Calculated properties

formula & space group & case & functional & result \\
\hline
(2 0 -1)-oriented monoclinic CLa2Si2W2 surface & C2/m & C termination above La and, on the other side, La termination above W & r²SCAN & mean specific surface energy 1.77 J/m²; directionally averaged mean tensile surface stress f 0.8 N/m \\
BeZnGe2As4 & I-42m & (001) surface, ending in half a plane of BeZn over 2 As & r²SCAN & mean specific surface energy 0.99 J/m²; directionally averaged mean tensile surface stress f 0.6 N/m \\
(1 0 0)-oriented orthorhombic Ge4SSe3 surface & Pmn21 & Ge2Se2 termination above Ge2SeS and, on the other side, Ge2SeS termination above Ge2Se2 & r²SCAN & mean specific surface energy 0.094 J/m²; directionally averaged mean tensile surface stress f 0.2 N/m \\
(0001)-oriented hexagonal Cu4InMn surface & P63mc & 3 Cu termination above Mn and, on the other side, In termination above Cu & r²SCAN & mean specific surface energy 1.53 J/m²; directionally averaged mean tensile surface stress f 1.8 N/m \\
(0 2 1)-oriented orthorhombic InNTi4 surface & Cmcm & half a layer of Ti termination above In and, on the other side, half a layer of Ti termination above Ti and TiN & r²SCAN & mean specific surface energy 1.84 J/m²; directionally averaged mean tensile surface stress f 2.2 N/m \\
MgSc2SnO6 & R3 & (11-20) surface, ending in O over 2 O & r²SCAN & mean specific surface energy 1.61 J/m²; energy of occupied surface states above the valence band maximum 0.69 eV; bulk CBM minus lowest unoccupied surface-state energy 0.63 eV; directionally averaged mean tensile surface stress f 1.7 N/m \\
Nb2RhAl3 & P63/mmc & (0001) surface, ending in Nb over Rh and, on the other side, ending in 3 Al over Nb & r²SCAN & mean specific surface energy 2.50 J/m²; directionally averaged mean tensile surface stress f 2.6 N/m \\
YNi2Al3 & P6/mmm & (0001) surface, ending in Y2Al6 over YNi6Al3 and, on the other side, ending in YNi6Al3 over Y2Al6 & r²SCAN & mean specific surface energy 1.80 J/m²; directionally averaged mean tensile surface stress f 2.0 N/m \\
(1 0 1)-oriented tetragonal FeGe3Pr surface & I4mm & half a layer of Pr termination above Ge & r²SCAN & mean specific surface energy 1.14 J/m²; directionally averaged mean tensile surface stress f 1.4 N/m \\
(10-10)-oriented trigonal F9Ir2Ni surface & P321 & NiF termination above F and, on the other side, F termination above F and IrF2 & r²SCAN & mean specific surface energy 0.73 J/m²; directionally averaged mean tensile surface stress f -0.4 N/m \\
(1 0 0)-oriented monoclinic Ge4S6Si surface & Cc & S termination above Ge and, on the other side, GeS termination above S & r2SCAN+rVV10 & mean specific surface energy 0.15 J/m²; directionally averaged mean tensile surface stress f 0.1 N/m \\
(0 1 1)-oriented orthorhombic CoGeMn2 surface & Imm2 & Mn termination above Co and, on the other side, Mn termination above Ge & r²SCAN & mean specific surface energy 1.71 J/m²; directionally averaged mean tensile surface stress f 3.0 N/m \\